DFT results

crystal & space group & case & functional & hole deformation potential [eV] \\
\hline
tetragonal magnesium mercury zinc selenide (MgHgZn$_2$Se$_4$) & I$\bar{4}$2m & - & strained cells' levels (r2SCAN, without spin-orbit coupling) & 1.3 \\
Ruddlesden-Popper Ca$_3$Ti$_2$O$_7$ & - & - & strained cells' levels (r2SCAN, without spin-orbit coupling) & 2.4 \\
cubic lanthanum platinum antimonide (LaPtSb) & F$\bar{4}$3m & temperature: 900, bands: hse06, carriers: holes, doping: 19 & strained cells' levels (r2SCAN, without spin-orbit coupling) & 1.5 \\
rhombohedral cadmium aluminum bismuth telluride (CdAlBiTe) & R3m & temperature: 600, bands: hse06, carriers: holes, doping: 19 & strained cells' levels (r2SCAN, without spin-orbit coupling) & 2.6 \\
Tl2SeS & Fmmm & temperature: 600, bands: hse06, carriers: holes, doping: 19 & strained cells' levels (r2SCAN, without spin-orbit coupling) & 4.3 \\